monoclinic HfPtS₂Se₂ (space group P2/m) by PBE+D3(BJ) => volume of the unit cell (6 atoms) 128.4 Å³, volume per atom 21.40 Å³